Calculated properties

Within GGA-PBEsol, C4 Ni1 S8 Ta8 (R-3m) is found to have a net moment per formula unit of 0.71 μB.